Calculated properties

We ran DFT-r2SCAN on GaCu2Sr in R-3m, No. 166 and found that its rms Fermi velocity is 0.75 ×10⁶ m/s, its electron–phonon coupling-weighted log-average phonon energy ħω_log is 10 meV, its Allen–Dynes root-mean-square phonon frequency ω_2 is 13 meV, its electron-phonon coupling constant λ times mean square phonon energy is 71 meV², its phonon energy at which the cumulative electron-phonon coupling λ(ω) reaches half its total is 8.9 meV and its maximum phonon energy is 31 meV.

When LiZn2GaPb in I-4m2 is calculated with DFT-PBEsol, the E_f is 0.08 eV atom⁻¹.

When Ga2GeSe (001) in I-42d, No. 122 (top layer half a plane of Ga, then GeSe, from the bulk band edges) is calculated with DFT-HSE06, the CBM depth below vacuum is 3.81 eV.

We ran r²SCAN+rVV10 with HSE06 band edges on an In(101) coating on C(110) (diamond type) and found that its Schottky barrier Φ_n is 4.00 eV.